| crystal | symmetry | case | expt. | method | remark | result |
|---|---|---|---|---|---|---|
| tetragonal Ag1 Hf1 Ti1 | P4/nmm | - | - | DFT (r2SCAN) | - | Hf 5d contribution to N(EF) in states per eV per Hf atom 0.54; Ti 3d contribution to N(EF) in states per eV per Ti atom 0.68; Ag 4d contribution to N(EF) in states per eV per Ag atom 0.031 |
| tetragonal Cu1 Pt2 Zn1 | P4/mmm | - | - | DFT (PBEsol) | - | E_f -0.36 eV/atom |
| tetragonal dicobalt boride (Co2B) | I4/mcm | - | band gap = 0 eV (a metal, no gap) | r2SCAN+DMFT at 600 K with a fixed double counting | - | visible light transmittance of a 10 nm metal film (DMFT) 21 %; PM-phase bandgap Eg in the DMFT calculation of optical spectra 0.0 eV; optical spectral weight ratio SW_DMFT/SW_band (0.5 eV cutoff) 88 %; absorption coefficient at a wavelength of 5000 nm from dynamical mean-field theory 37.3 per μm; DMFT reflectance at 5000 nm 89 %; solar absorptance αs of a planar surface (DMFT) 37.1 % |
| full-Heusler NbFe2Al | Fm-3m | - | - | DFT (r2SCAN) | - | volume per atom 12.7 Å^3/atom |
| orthorhombic La5 Pd1 | Cmmm | - | - | DFT (r2SCAN) | - | number of electrons in occupied 5d states per La atom 2.2; occupied La 5d band centre relative to EF -1.02 eV; number of electrons in occupied 4f states per La atom 0.1; occupied La 4f band centre relative to EF -0.90 eV; number of electrons in occupied 4d states per Pd atom 9.2; occupied Pd 4d band centre relative to EF -3.34 eV |
| α-Ga(001) grown on wurtz-stannite Cu2MgSiS4(110) | - | - | - | r2SCAN+rVV10 | - | smallest cross-interface atomic separation 2.45 Å; interfacial dipole -0.36 eV |
| monoclinic La1 Pd1 Rh1 Sn2 | P21/m | - | - | DFT (r2SCAN) | - | color coordinate L* 73; color coordinate a* -1; CIELAB b* 8; C* value in CIELAB color space 8 |
| tetragonal Au7 In1 Sr2 | P-4m2 | - | - | hybrid DFT (HSE06) | - | calculated VBM–CBM gap 0.00 eV |
| ScTa2Fe9 | R-3m | - | - | DFT (r2SCAN) | - | Vzz at the Sc nucleus 2.60 ×10²¹ V/m²; EFG asymmetry (Sc) 0.00; unsigned quadrupole coupling constant (QCC) of Sc 13.9 MHz; Sc NQR frequency ν_NQR (highest line) 2.97 MHz; Vzz at the Ta nucleus 6.74 ×10²¹ V/m²; EFG asymmetry (Ta) 0.00 |
| rhombohedral O6 Sb2 Ti1 Zn1 | R3 | - | - | r2SCAN+rVV10 | - | E_f -2.02 eV/atom |
| monoclinic C2H6KO6P | P21/c | - | - | r2SCAN+rVV10 | - | mean atoms-in-molecules (AIM) basin volume for K 19.0 Å^3; mean atoms-in-molecules (AIM) basin volume for H 3.1 Å^3; mean atoms-in-molecules (AIM) basin volume for C 7.8 Å^3; mean atoms-in-molecules (AIM) basin volume for P 3.5 Å^3; mean atoms-in-molecules (AIM) basin volume for O 17.6 Å^3 |
| tetragonal Hf3Si2(110) grown on cubic ScPd3(111) | - | - | - | r2SCAN+rVV10 | - | work of separation W_sep 4.03 J/m^2; smallest cross-interface atomic separation 2.28 Å; contact potential across the interface -0.0371 eV |
| β-magnesium diphosphate | - | - | Mg2P2O7 (monoclinic, P21/c): density = 3.058 g/cm³ | DFT (r2SCAN) | - | rigidity modulus 70.3 GPa; Young's modulus (Y) 179 GPa; ν 0.27; ρ 3.15 g/cm3; hydrostatic bulk modulus 128 GPa; Ranganathan–Ostoja-Starzewski anisotropy index 0.74 |
| C49 ZrSi2(021) grown on hexagonal CaAgP(10-10) | - | - | - | r2SCAN+rVV10 | this method failed a lab check: work of separation | work of separation W_sep 1.77 J/m^2 |
| triclinic As2 Fe1 O7 Rb1 | P-1 | - | - | r2SCAN+U | - | magnetic moment per atom 0.00 μB/atom |
| Pd2PtSn4 | C2/m | on the lattice of Pd2NiSn4 | - | DFT (r2SCAN) | - | calculated VBM–CBM gap 0.00 eV |
| orthorhombic Ag3 Ga8 La3 | Immm | - | - | DFT (r2SCAN) | - | color coordinate L* 82; color coordinate a* -1; CIELAB b* -2; C* value in CIELAB color space 2 |
| trigonal N2 S1 Zr2 | P-3m1 | electron carriers | - | HSE06 + spin-orbit coupling | - | Seebeck coefficient (1e+18 cm⁻³ doping, 900 K) -591 μV/K; Seebeck coefficient (1e+19 cm⁻³ doping, 900 K) -394 μV/K; Seebeck coefficient (1e+20 cm⁻³ doping, 900 K) -205 μV/K; Seebeck coefficient (1e+21 cm⁻³ doping, 900 K) -65 μV/K |
| Y5AgSe8 | F-43m | at 300 K | - | r2SCAN+rVV10 | - | frequency below which phonons contribute 50% of κL in 100 nm grains 34 cm^-1; frequency below which phonons contribute 90% of κL in 100 nm grains 110 cm^-1 |
| cubic ScPtSb(110) grown on hexagonal BN(0001) | - | - | - | r2SCAN+rVV10 | - | work of separation W_sep 0.36 J/m^2; smallest cross-interface atomic separation 3.51 Å; interfacial dipole 0.54 eV |
| trigonal Ca1 Ir1 O6 Ti1 | P-31c | - | - | DFT (r2SCAN) | - | highest spin moment in any atom-centred sphere 1.13 μ_B |
| Ag2FeSnSe4 | Pmn21 | (100) surface, ending in half a plane of Ag2Se2 over FeSnSe2 | - | r2SCAN+rVV10 | - | local moment on the iron atoms nearest the surface 3.41 μ_B |
| Mg2CuInS4 | I-42m | - | - | hybrid DFT (HSE06) | - | volume per atom 22.2 Å^3/atom |
| tetragonal Co1 Ga8 Sm2 | P4/mmm | - | - | DFT (r2SCAN) | - | width of the photon-energy range with hyperbolic dispersion 0.00 eV; avg. Im ε_inter for λ from 800 to 2500 nm 37 |